Simulation summary

EuPS3 (P21/c) | DFT-r2SCAN | Eu rms displacement from equilibrium along a, ⟨u_a²⟩^(1/2), at 298 K 0.125 Å | rms vibrational amplitude of Eu in the b direction at 298 K 0.111 Å | root mean square atomic displacement (Eu, ∥ c, 298 K) 0.114 Å | P rms displacement from equilibrium along a, ⟨u_a²⟩^(1/2), at 298 K 0.101 Å | rms vibrational amplitude of P in the b direction at 298 K 0.095 Å | root mean square atomic displacement (P, ∥ c, 298 K) 0.097 Å
Bi2(SeO3)2(SeO4) (C2/c) | DFT-r2SCAN | O rms displacement from equilibrium along a, ⟨u_a²⟩^(1/2), at 298 K 0.163 Å | rms vibrational amplitude of O in the b direction at 298 K 0.162 Å | root mean square atomic displacement (O, ∥ c, 298 K) 0.145 Å
ThCr2Si2-type LaPd2As2 | DFT-r2SCAN | root mean square atomic displacement (La, ∥ c, 298 K) 0.094 Å | 298 K rms displacement ⟨u_⊥c²⟩^(1/2) of lanthanum atoms 0.086 Å | root mean square atomic displacement (Pd, ∥ c, 298 K) 0.144 Å | 298 K rms displacement ⟨u_⊥c²⟩^(1/2) of palladium atoms 0.134 Å | root mean square atomic displacement (As, ∥ c, 298 K) 0.088 Å | 298 K rms displacement ⟨u_⊥c²⟩^(1/2) of arsenic atoms 0.115 Å
CoAuO2 (R-3m, no. 166) | r2SCAN+U | root mean square atomic displacement (Co, ∥ c, 298 K) 0.054 Å | 298 K rms displacement ⟨u_⊥c²⟩^(1/2) of cobalt atoms 0.051 Å | root mean square atomic displacement (Au, ∥ c, 298 K) 0.059 Å | 298 K rms displacement ⟨u_⊥c²⟩^(1/2) of gold atoms 0.067 Å | root mean square atomic displacement (O, ∥ c, 298 K) 0.063 Å | 298 K rms displacement ⟨u_⊥c²⟩^(1/2) of oxygen atoms 0.063 Å